Computed values

r2SCAN run on bismuth orthoborate [Pna2₁] finished: elastic constant (C44) = 21.1 GPa, elastic constant (C55) = 50.5 GPa, elastic constant (C66) = 19.2 GPa
r2SCAN run on Nb₂Se₃ [P2₁/m], neutral missing Se atom, in the selenium-rich limit, 2e position at fractional coordinates 0.73, 0.25, 0.01 finished: unrelaxed formation energy = 3.34 eV, change of net moment = 0.0 μB
BEEF-vdW run on LiZrPd [P4/nmm], interstitial H finished: binding energy of one added H atom = 0.58 eV, volume that one added H atom takes up = 3.0 Å³, change of the cell's net moment with one H atom added = 0.00 μB
r2SCAN run on LiSiBS4 [I-4] finished: nearest neighbours (B–S) = 1.94 Å, nearest neighbours (Si–S) = 2.14 Å, nearest neighbours (Li–S) = 2.42 Å
r2SCAN run on Al₂Zn₅ [P4/mbm] finished: interband ε2 (3 eV) = 9.3, interband ε2 (5 eV) = 1.9
vdW-DF run on HfKO₆TiY [F4̄3m], 2 GPa finished: hole mass (harmonic mean over directions) = 1.242 m_e
r2SCAN run on Ba₂Cu₁₂Zn₅ [R3̄m] finished: electrons per atom (filled shells, Ba 5p) = 6.0, band centre from the Fermi level (filled shells, Ba 5p) = -13.31 eV, electrons per atom (filled shells, Cu 3d) = 9.8, band centre from the Fermi level (filled shells, Cu 3d) = -3.03 eV, electrons per atom (filled shells, Zn 3d) = 10, band centre from the Fermi level (filled shells, Zn 3d) = -7.65 eV
r2SCAN+U+rVV10 run on Cl₁₂In₅Ti₂ [C2/m] finished: energy above hull = 54 meV/atom, density = 3.65 g/cm³
SCAN run on K2PdSe10 [Pbam] finished: formation energy = -0.5 eV per atom
r2SCAN+rVV10 shifted to the HSE06 gap run on AgK₂Sb [Cmcm] finished: calculated onset above band gap = 0.46 eV, onset of direct absorption at 10 per μm = 2.35 eV, direct absorption at 589 nm = 0.52 per μm, efficiency of an ideal solar cell 0.5 μm thick by direct absorption = 15.8 %
r2SCAN+U shifted to the HSE06 gap run on MnO₆RhV [P3̄1c] finished: calculated onset above band gap = 0.10 eV, onset of direct absorption at 10 per μm = 1.91 eV, direct absorption at 589 nm = 37 per μm, efficiency of an ideal solar cell 0.5 μm thick by direct absorption = 25.8 %
r2SCAN+U run on ZnNiTe3O8 [C2] finished: bulk over shear modulus = 1.86, longitudinal sound speed = 4.12 km/s, transverse sound speed = 2.31 km/s, mean sound speed = 2.57 km/s, Debye temperature = 314 K, minimum lattice thermal conductivity = 0.82 W/(m K)
r2SCAN+rVV10 with HSE06 band edges run on monolayer WSe₂ stacked on monolayer BiITe (remark: this method failed a lab check: barrier for holes) finished: hole barrier from the lower sheet into the upper = -0.529 eV
rSCAN run on GaN₄Sc₂Y [Cmmm], (001) in-plane biaxial strain of -2.4%, no out-of-plane cell relaxation finished: calculated smallest direct gap = 0.737 eV
GLLB-SC run on BaScCuSe3 [Cmcm] finished: calculated band gap = 1.8 eV
r2SCAN run on baddeleyite (zirconia), defect pair of Sr substituting for Zr and Ge substituting for Zr (remark: the host may rearrange around Ge_Zr–Sr_Zr(0)) finished: transition level above valence band (0/-2) = 0.80 eV
r2SCAN+rVV10 run on C₆H₁₁Cd₂Cl₅N₂O₃ [P1̄] finished: shear modulus = 7.6 GPa, Young's modulus = 20.0 GPa, Poisson ratio = 0.31, density = 2.54 g/cm³, hydrostatic bulk modulus = 16.9 GPa, universal anisotropy index = 1.3
r2SCAN run on Ag₂AlBa₆ [Immm] finished: electrons outside the atoms per formula unit = 0.30
HSE06 + SOC run on NaInCr₂O₈·2H₂O [C2/m], electron transport finished: highest power factor over relaxation time (300 K) = 17 ×10¹⁰ W/(m K² s), highest power factor over relaxation time (600 K) = 21 ×10¹⁰ W/(m K² s), highest power factor over relaxation time (900 K) = 21 ×10¹⁰ W/(m K² s)
PBEsol run on BaGe₂Mg₂ [I4/mmm] finished: calculated band gap = 0.0 eV
r2SCAN run on AsCuGeZr [P4/nmm] finished: mean Bader charge (Zr) = 1.60 e, mean Bader charge (Cu) = -0.17 e, mean Bader charge (Ge) = -0.81 e, mean Bader charge (As) = -0.63 e
r2SCAN+D3(BJ) run on InMg₇Sn₂ [I4/mmm] finished: density of states within about 0.2 eV of the Fermi level = 0.190 states/eV per atom
r2SCAN+rVV10 run on Pm-3m SrTl(100) on F-43m ZnTe(100) finished: shortest distance across = 2.81 Å, interface dipole = -1.28 eV
MACE-MPA-0 (machine-learned potential) run on rhombohedral perovskite CuLaO₃, (0001) plane strained biaxially by -1% finished: energy relative to the unstrained cell = 1.918 meV/atom, mean in-plane stress, positive in tension = -2.603 GPa